| formula | space group | method | result |
|---|---|---|---|
| Li2Ba2RuO6 | C2/m | r²SCAN | conventional cell volume (22 atoms) 279.8 Å³ |
| Cu3VS3Se | R3m, #160 | GGA-PBEsol | conventional cell volume (hexagonal axes) 462.7 Å³; number of atoms in the cell 24 |